Calculations on C8H10Se4 in P21, monoclinic with r2SCAN+D3(BJ)-ATM yield a unit cell volume of 554.1 Å³ and a number of atoms in the cell of 44.
With rVV10, we obtain for TeAsI in P63mc a unit cell volume (6 atoms) of 197.8 Å³.